cation-ordered rock-salt Li3NbO4(100)/cubic NaBr(100) heterostructure | r2SCAN+rVV10 with HSE06 band edges | valence offset (film less substrate) -1.08 eV | conduction offset (film less substrate) -0.935 eV
GeLiTe2 in No. 2 | r2SCAN + SOC | valence spin splitting 0.00 meV | valence spin splitting coefficient α 0.00 eV Å | conduction spin splitting 0.00 meV | conduction spin splitting coefficient α 0.00 eV Å